Calculated properties

formula & space group & functional & result \\
\hline
CsCl-type RhFe & - & PBEsol & unit-cell volume 26.02 Å³; number of atoms in the cell 2 \\
Zr3InN5 & P-1 & r2SCAN & unit cell volume 491.8 Å³; number of atoms in the cell 36; volume per atom 13.66 Å³ \\
Hf2Na6O7 & C2/c & r2SCAN & cell volume 758.4 Å³; number of atoms in the cell 60 \\
Ni5B3 & C2 & r2SCAN & volume of the unit cell 539.5 Å³; number of formula units Z 8 \\
RhTiH & P4/mmm & r2SCAN & cell volume V (3 atoms) 31.53 Å³ \\
MgTi3C & Pm-3m & LAK & volume of the unit cell 78.43 Å³; number of formula units Z 1; volume per atom 15.69 Å³ \\
AlBe2PN4 & Pc & r2SCAN+rVV10 & unit cell volume (Z = 2) 134.2 Å³; volume per atom 8.390 Å³ \\
rock-salt MgO & - & revPBE & unit cell volume 78.88 Å³; number of formula units Z 4 \\
SrLa2Be2P4ON10 & P4bm & r2SCAN & unit cell volume 462.4 Å³; number of atoms in the cell 40; volume per atom 11.56 Å³ \\
Ba2Sb & I4/mmm & PBEsol & volume of the unit cell 491.9 Å³; number of atoms in the cell 12; volume per atom 40.99 Å³ \\
alpha-AlLiO2 & - & HSE06 & conventional cell volume (hexagonal axes) 95.64 Å³; number of formula units Z 3 \\
Al2In2PSb3 & P-4m2 & r2SCAN+SOC & cell volume 238.4 Å³; number of formula units Z 1 \\
Ge3O4F4 & P2/m & r2SCAN & volume of the unit cell 116.5 Å³; number of formula units Z 1 \\
LiOH·2H2O & Ama2 & r2SCAN+rVV10 & conventional cell volume (36 atoms) 276.8 Å³ \\
GaPO4 & I-4 & r2SCAN & cell volume 178.4 Å³; number of atoms in the cell 12; volume per atom 14.87 Å³ \\
PtRu5CoNb5 & Imm2 & PBEsol & volume of the unit cell (Z = 2) 359.5 Å³; volume per atom 14.98 Å³ \\
Sn4PtIrCa2 & Amm2 & PBEsol & cell volume V 353.8 Å³; number of atoms in the cell 16 \\
Ta2PtP3F3 & Cm & PBE+D3(BJ) & volume of the conventional unit cell (18 atoms) 289.1 Å³ \\
LaCm2N3 & C2/m & r2SCAN & unit cell volume (24 atoms) 403.9 Å³ \\
CaZnGa3 & I-4m2 & PET-OMAD-S (machine-learned potential) & conventional cell volume 187.6 Å³; number of formula units Z 2 \\
KSmSe2 & R-3m & HISS & volume of the unit cell (hexagonal axes, 12 atoms) 372.8 Å³ \\
ZnSiO3 & Pbcn & r2SCAN & unit cell volume (Z = 8) 448.8 Å³ \\
Sc3BTl & Pm-3m & LDA & unit cell volume 95.69 Å³; number of formula units Z 1; volume per atom 19.14 Å³ \\
ordered CuIn1.5Ga0.5 & P-4m2 & r2SCAN & cell volume V (6 atoms) 117.8 Å³ \\